NiRh₄ (space group I4/mmm) was studied in TM (remark: doubtful: it includes the strain energy of another functional's geometry), where its formation enthalpy equals 0.03 eV atom⁻¹.

Sr₂Ra₄Se₅S (space group C2/m) was studied in DFT (r2SCAN), where its formation enthalpy equals -2.27 eV atom⁻¹.

LuBiO3 (space group Pnma) was studied in DFT (r2SCAN), where its formation enthalpy equals -2.54 eV atom⁻¹.

Nb₂Ti₂CN (space group P3m1) was studied in MACE-MPA-0 (machine-learned potential), where its formation enthalpy equals -0.85 eV atom⁻¹.

Within r²SCAN+rVV10, MnLa₇Br₁₂ (space group P1̄) is found to have a formation enthalpy of -1.82 eV atom⁻¹.

Mo₂RuTe₄ (space group P1̄) was studied in r²SCAN+rVV10, where its formation enthalpy equals -0.35 eV atom⁻¹.

SnZr₃CN (space group P3̄m1) was studied in DFT (r2SCAN), where its formation enthalpy equals -1.20 eV atom⁻¹.

Within DFT (r2SCAN), Hg₂TlCs₂F₇ (space group I4/mmm) is found to have a formation enthalpy of -2.12 eV atom⁻¹.

Bi₄Ti (space group Ibam) was studied in r²SCAN+rVV10, where its formation enthalpy equals -0.05 eV atom⁻¹.

Sc₂CaSe₄ (space group I422) was studied in DFT (r2SCAN), where its formation enthalpy equals -1.77 eV atom⁻¹.

TiNb2Se6 (space group C2/m) was studied in r²SCAN+rVV10, where its formation enthalpy equals -1.07 eV atom⁻¹.

Hf2VMoN2 (space group Amm2) was studied in RPA@r²SCAN, where its formation enthalpy equals -0.90 eV atom⁻¹.